Calculations on Se2Cl (C2/m, no. 12) with r2SCAN+D3(BJ) yield a theoretical electronic band gap of 1.0 eV. With r2SCAN, we obtain for Sc6CN2 (P-31m, no. 162) a theoretical electronic band gap of 0.0 eV. Calculations on Ta10Ge6C (P-31m, no. 162) with r2SCAN yield a heat of formation of -0.5 eV atom⁻¹. Calculations on La8Ge5Si (I-4, no. 82) with r2SCAN yield a worst-axis resistivity scaling figure of merit ρ0 × λ of 929 ×10⁻¹⁶ Ω m². Calculations on Hf2Pd (Fd-3m, no. 227) with r2SCAN yield an unscreened plasma energy of the conduction electrons of 1.83 eV, an energy of the lowest plasmon mode of 15.15 eV, a solar-weighted absorptance of an optically thick sample of 48 %, a light transmittance τv of a 10 nm layer of 25 % and an absorptive part ε2 of the interband dielectric function averaged from 800 to 2500 nm of 36. With r2SCAN, we obtain for Al5P3S3 (Pmm2) (at 300 K) a median phonon MFP for thermal transport of 150 nm, a median velocity of the phonons responsible for heat conduction of 3.3 km s⁻¹ and a thermal-conductivity-weighted median phonon lifetime of 41 ps. Calculations on hole self-trapping in MgCdSi2P4 (I-4, no. 82) with r2SCAN (remark: no self-trapped carrier was found) yield a self-trapping energy of 0.00 eV. With LAK, we obtain for a neutral Mg vacancy (site 1 of 3) in Mg5Zn3O8 (F222) (32-atom cell) (remark: doubtful: the moment doesn't fit the electron count, so bands are partly filled on this k-mesh) a theoretical largest energy gap near the Fermi level of 3.849 eV and a theoretical HOMO-LUMO energy gap ΔEHL of 0.000 eV. Calculations on SrZnPtO4 (P2/m, no. 10) with MACE-MPA-0 (machine-learned potential) yield a shear sound speed (polycrystalline) of 2.357 km s⁻¹ and an elastic Debye temperature θD of 325.3 K. Calculations on Th2Zn17 (R-3m) with r2SCAN yield a 450 nm reflectance of 68 %, a 550 nm reflectance of 69 %, a 633 nm reflectance of 66 % and a 650 nm reflectance of 66 %. Calculations on Ba2TcO4 (I4/mmm, no. 139) with HSE06 yield a theoretical electronic band gap of 2.9 eV. With r2SCAN, we obtain for Sr2Cu(SeO3)3 (P-1, no. 2) a heat of formation of -1.6 eV atom⁻¹.